First-principles data

At the r2SCAN meta-GGA level, ZrRh4In3 (space group I4/mmm) shows a magnetic moment per formula unit of 0.00 μB.